When intermetallic MnFeAl2 (space group I4/mmm) is calculated with r²SCAN (remark: metallic, and in good metals electrons carry most of the heat), the Pugh's ductility index (B/G) is 1.70, the v_l is 6.44 km/s, the transverse speed of sound is 3.70 km/s, the mean sound speed is 4.11 km/s, the Debye temp. is 515 K and the minimum phonon thermal conductivity is 1.4 W m⁻¹ K⁻¹.
We ran r²SCAN on Na4UO2(CO3)3 (space group Cc) and found that its Pugh's ductility index (B/G) is 2.04, its v_l is 4.38 km/s, its transverse speed of sound is 2.39 km/s, its mean sound speed is 2.66 km/s, its Debye temp. is 341 K and its minimum phonon thermal conductivity is 0.94 W m⁻¹ K⁻¹.
We ran r²SCAN on Ti3NiO (space group Cmcm) (remark: metallic, and in good metals electrons carry most of the heat) and found that its Pugh's ductility index (B/G) is 2.02, its v_l is 7.37 km/s, its transverse speed of sound is 4.03 km/s, its mean sound speed is 4.49 km/s, its Debye temp. is 574 K and its minimum phonon thermal conductivity is 1.6 W m⁻¹ K⁻¹.
We ran r²SCAN on Pd9AuSb2 (palladium gold antimonide) (space group P4/mmm) (remark: metallic, and in good metals electrons carry most of the heat) and found that its Pugh's ductility index (B/G) is 3.55, its v_l is 4.34 km/s, its transverse speed of sound is 1.96 km/s, its mean sound speed is 2.21 km/s, its Debye temp. is 261 K and its minimum phonon thermal conductivity is 0.72 W m⁻¹ K⁻¹.